Simulation summary

[r²SCAN] NiPd3Si4 (P21/m), neutral Si vacancy, site 2e at 0.18 0.25 0.46, Si-rich: defect formation enthalpy ΔHf = 0.51 eV
[SevenNet-l3i5 (machine-learned potential)] hexagonal IrZnIn2 (P6_3/mmc, no. 194), neutral In vacancy (V_In), 32-atom cell, chemical potentials of the pure elements: defect formation enthalpy ΔHf = -0.70 eV
[HSE06] Sn2PtS6, neutral S vacancy (next to 1 Pt and 2 Sn) in a sheet, 27-atom cell, from the pure elements: defect formation enthalpy ΔHf = 1.77 eV
[HSE06] Zr2Ti3C5 (R-3m), neutral C vacancy (site 3 of 3), 40-atom cell, from the pure elements (remark: doubtful: it includes the strain energy of another functional's geometry): defect formation enthalpy ΔHf = 0.85 eV
[r²SCAN] cubic spinel zinc gallate, neutral Zn vacancy (V_Zn), zinc chemical potential at its upper limit: defect formation enthalpy ΔHf = 7.44 eV
[r²SCAN] tetragonal Hf2VPtN (P4/mmm, no. 123), neutral Hf-on-vanadium antisite (Hf_V), 30-atom cell, chemical potentials of the pure elements: defect formation enthalpy ΔHf = -0.30 eV
[r²SCAN] trigonal BeZnTe2 (P3m1, no. 156), neutral Te interstitial (Te_i), 36-atom cell, chemical potentials of the pure elements: defect formation enthalpy ΔHf = 2.86 eV
[r²SCAN] α-VIr (Cmmm), neutral V vacancy, V-rich: defect formation enthalpy ΔHf = 2.71 eV